- Al2AgPtTi2 (space group P-6m2): GGA-PBEsol atomic volume 15.5 Å³/atom
- Sr3Bi2 (space group R-3c), neutral Bi vacancy, 30-atom cell, Bi-rich: GGA-PBEsol E_form 2.90 eV
- Rh4La3Sb4 (space group Immm): r²SCAN Fermi-level DOS including spin-orbit effects 0.45 per eV per atom
- NiCo3Ta2Si4 (space group C222): SevenNet-l3i5 (machine-learned potential) (remark: without LO-TO splitting) highest-frequency Γ mode without LO–TO splitting 560 cm^-1
- B-Ta2O5 (space group C2/c), Ru on Ta's site: r2SCAN with HSE06 band edges (remark: further charges may be stable) ZPL energy for hole capture by the -1 charge state 2.61 eV, Franck–Condon relaxation energy on hole trapping by the -1 charge state 0.65 eV, ⟨ħω⟩ (h⁺ capture, initial q = -1) 88 meV, lower limit on the Huang–Rhys factor for hole capture by a center of charge -1 7.4, classical barrier ΔE_b for non-radiative hole capture in the -1 charge state 1.47 eV, emission peak energy for radiative hole capture in charge state -1 1.96 eV
- NbSc2C2 (space group R-3m): r²SCAN formation enthalpy -0.69 eV per atom
- InAu3Ge (space group P21/m): r²SCAN unscreened Drude ħω_p 5.42 eV, smallest principal Drude plasma energy ħω_p 4.99 eV, position of the lowest plasmon resonance 11.39 eV, plasmonic figure of merit −ε′/ε″ at 633 nm 0.75, opaque-surface solar absorptance α_sol 28 %, visible light transmittance of a 10 nm film 21 %
- inverse perovskite Sr3GeO (space group Pnma): r²SCAN computed band gap E_g 0.61 eV
- AuMn5S8 (space group F-43m): r²SCAN D(E_F) 0.45 per eV per atom
- InSr3 (space group P63/m): r²SCAN net spin moment 0.00 μ_B/atom
- Cs3H2F (space group Fmmm): r2SCAN+D3(BJ)-ATM static ε_r 8.8
- Ti9GeS16 (space group P-3m1): r²SCAN compression modulus 58 GPa
- FeAl3Si2 (space group Pbcn): r²SCAN Fe 3d projected DOS at the Fermi level (states/eV per Fe atom) 0.53, Al 3p projected DOS at the Fermi level (states/eV per Al atom) 0.12, Si 3p projected DOS at the Fermi level (states/eV per Si atom) 0.20
- Al2MnO4 spinel (space group Fd-3m): RPBE Mn spin magnetic moment m_s 3.92 μ_B [measured: ordered moment 3.58 μB (spinel, for Mn, 4.2 K, tetrahedral site, inversion 0.042, not corrected for inversion, neutron diffraction)]
- TaBiBa2O6 (space group C2/m): r²SCAN valence-band hole effective mass at an angle of 7° to c 0.41 m₀, hole eff. mass (7° from bc-plane normal) 0.45 m₀, b-axis hole effective mass 0.49 m₀
- SrAu2SnS4 (space group I222): derived from the RPA on formation and cohesion (on r2SCAN's orbitals) random-phase approximation (RPA) formation energy E_f normalized per S atom -1.59 eV
- AlRhLu (space group Pnma): r²SCAN number of 3p electrons per aluminum atom in filled states 2.1, centre of gravity of the occupied Al 3p states with respect to the Fermi energy -3.09 eV
- Ba3Fe2Ga2Al2O12 (space group P21): HSE largest absolute integrated magnetization in any Fe atomic sphere 3.80 μ_B, largest absolute integrated magnetization in any O atomic sphere 0.16 μ_B
- BeO (space group Pm-3n): LDA computed band gap E_g 5.22 eV [measured: BeO (P63mc): band gap 10.4 eV]
- Fe(110)/Ra(110) interface: r2SCAN+rVV10 work per unit area to separate the interface into two free surfaces 2.00 J m⁻², shortest film–substrate distance 3.01 Å, CPD 2.70 eV
- C22H18Cu4I4N4S2 (space group P-1): HSE computed minimum direct band gap 2.24 eV, computed band gap including spin-orbit coupling 2.08 eV, computed smallest direct gap including spin–orbit coupling (SOC) 2.16 eV
- Au/AlSb(110) metal-semiconductor junction: r2SCAN with HSE06 band edges (remark: this method failed a lab check: a barrier's change between two contacts on one III–V crystal; this method failed a lab check: a barrier's change between two nitrides or other such compounds on Si or Ge) n-SBH 1.04 eV, p-SBH 0.528 eV [measured: Au on AlSb: Schottky barrier for electrons 1.08 eV (n-type), Schottky barrier for holes 0.54 eV (excess group-V element expected at interface)]
- MoBe12 (space group I4/mmm), (110) surface, ending in 2 Be over 2 Be and 2 Be: r²SCAN vacuum work function 5.25 eV
- C2/c Nb2O5(001) on Pmn21 AgCu2PS4(010): r2SCAN+rVV10 with HSE06 band edges valence band step from the substrate to the film -2.85 eV, conduction band step from the substrate to the film -1.23 eV